First-principles data

BaMnO3 in P63mc, hexagonal by B3LYP -> calculated direct band gap 4.17 eV
Rb3Y2SbTe6 in C2/m, monoclinic by r²SCAN+rVV10 -> mean Bader atomic volume of rubidium 29.8 Å^3, mean Bader atomic volume of yttrium 16.8 Å^3, mean Bader atomic volume of antimony 25.1 Å^3, mean Bader atomic volume of tellurium 49.1 Å^3
wurtzite GaAs in P63mc by r²SCAN+SOC (remark: The undoped crystal's own electrons and holes change the coefficient by 10 μV/K or more up to 10¹⁸ per cm³ at 900 K, and the second set's often at heavier doping and lower temperature too. Those values hang on the gap, and on giving electrons and holes the same relaxation time. r2SCAN usually makes a gap too narrow. HSE06 gives these bands a gap of 1.23 eV) -> Seebeck coefficient S_a of the undoped material at 600 K -582 μV K⁻¹, Seebeck coefficient S_a of the undoped material at 900 K -424 μV K⁻¹, intrinsic S_cc(600 K) -608 μV K⁻¹, intrinsic S_cc(900 K) -413 μV K⁻¹
Ba3Cu3Sc4O12 in I4/mcm, tetragonal by r²SCAN -> pressure derivative of the highest mode frequency 7.6 cm-1/GPa, Grüneisen parameter γ_i of the highest-wavenumber mode 1.47, minimum mode Grüneisen parameter γ_min (ω ≥ 50 cm-1) -0.2, volumetric elastic modulus 134 GPa